1. Co5Ge2Si3 (C2/m): MACE-MPA-0 (machine-learned potential) unit cell volume 223.5 Å³, number of formula units Z 2
2. monoclinic NaCaMgAlS4 (Pc): r²SCAN volume of the conventional unit cell (Z = 2) 340.3 Å³
3. TlSb2O4Br (P4/mmm): MACE-MPA-0 (machine-learned potential) unit cell volume (8 atoms) 133.7 Å³
4. trigonal In2Ga3AlAs6 (P3m1): GGA-PBE volume of the conventional unit cell 307.4 Å³, number of atoms in the cell 12, volume per atom 25.62 Å³
5. monoclinic WSeS (C2/m): r2SCAN+D3(BJ) conventional cell volume (Z = 8) 464.1 Å³, volume per atom 19.34 Å³
6. Cu2ZnSnS4 (I-4): GGA-PBEsol unit-cell volume 311.0 Å³, number of formula units Z 2
7. orthorhombic ZnNiCu (Imma): r²SCAN unit cell volume (Z = 4) 147.7 Å³
8. orthorhombic RbB4CN3 (Cmcm): r²SCAN cell volume 515.2 Å³, number of formula units Z 4
9. orthorhombic IrGa (Pnma): SevenNet-l3i5 (machine-learned potential) unit-cell volume (8 atoms) 123.6 Å³, volume per atom 15.45 Å³
10. tetragonal Fr2MoOI5 (I4mm): r2SCANh (remark: not the ground state) volume of the unit cell 795.8 Å³, number of atoms in the cell 18
11. triclinic Li4Fe3Sb(PO4)4 (P1): r2SCAN+U volume of the conventional unit cell (28 atoms) 312.8 Å³
12. orthorhombic Gd2Co2Al (Immm): r²SCAN volume of the conventional unit cell 192.1 Å³, number of atoms in the cell 10, volume per atom 19.21 Å³
13. monoclinic Be2Zn4S2TeSe3 (C2): r²SCAN volume of the unit cell 494.9 Å³, number of formula units Z 2
14. Mg3Bi2S2Cl8 (C2/m): PET-OMAD-S+D3(BJ) (machine-learned potential) cell volume V (Z = 2) 690.1 Å³, volume per atom 23.00 Å³
15. Sn2Ge2Sb5 (P-3m1): r2SCAN+rVV10 unit cell volume 2142 Å³, number of formula units Z 8
16. tetragonal Hf3Pt4 (I4/mmm): PET-OMAD-S (machine-learned potential) unit cell volume 246.5 Å³, number of formula units Z 2
17. monoclinic Li3Cu4NbO8 (C2/m): MACE-MPA-0 (machine-learned potential) unit cell volume 322.5 Å³, number of formula units Z 2
18. wurtzite AlSb (P6_3mc): GGA-PBE conventional cell volume 120.6 Å³, number of atoms in the cell 4, volume per atom 30.14 Å³
19. tetragonal Ag2S (P4_32_12): PET-MAD-S 1.6 (machine-learned potential) cell volume (12 atoms) 244.0 Å³
20. hexagonal GeC (P6_3/mmc): LDA cell volume V (Z = 2) 61.92 Å³
21. CdSnSeTe (Ima2): r²SCAN cell volume V 469.4 Å³, number of formula units Z 4
22. tetragonal AgCuHgPbTe4 (I-4): GGA-PBEsol cell volume V 510.5 Å³, number of atoms in the cell 16, volume per atom 31.91 Å³
23. orthorhombic NbCoRuIr (Pmmm): r²SCAN conventional cell volume 55.76 Å³, number of formula units Z 1
24. tetragonal NaReSiO6 (I-4): r²SCAN unit-cell volume (18 atoms) 186.7 Å³